HSE06 with spin-orbit coupling where it matters, at 300 K gives YMoB4 (Pbam) a valence-band DOS effective mass md* from HSE06 of 1.47 m_0.